Calculated properties

CaV2O2F8 in C2/m by r²SCAN+rVV10 → computed E_gap 3.63 eV
Ni4BC in P4/mmm, using the Ag4BC cell parameters by r²SCAN → computed E_gap 0.00 eV
BaYAuTe3 in Cmcm by HSE06 → computed E_gap 1.18 eV
Mg4Zn4Se7Te in P3m1 by ωB97X → computed E_gap 5.98 eV
CaSnF6 in Fm-3m by HSE06 → computed E_gap 8.09 eV
Ti3SBr4Cl3 in P3 by HSE06 → computed E_gap 2.38 eV
LaHfRh2 in P4/mmm by r²SCAN → computed E_gap 0.00 eV
Zr2MoGe2 in P4/mbm, +1% biaxial strain in the (100) plane by GGA-PBEsol → computed E_gap 0.00 eV
CaCdSi2N4 in I-4, using the CaZnSi2N4 cell parameters by HSE06 → computed E_gap 3.93 eV
BaZnSi in P6_3/mmc by r²SCAN → computed E_gap 0.00 eV
Ge3C in P-3m1 by r²SCAN → computed E_gap 0.00 eV
Rh5Cu in C2/m, (110) surface, 10.2 Å film by vdW-DF-C09 → computed E_gap 0.00 eV